Computed values

Calculations on tetragonal Pt5GaSi (P4/mmm) with r2SCAN yield an interband ε2 (0.5 eV) of 39, an interband ε2 (0.75 eV) of 23, an interband ε2 (1 eV) of 20, an interband ε2 (1.25 eV) of 27, an interband ε2 (1.5 eV) of 43 and an interband ε2 (2 eV) of 28.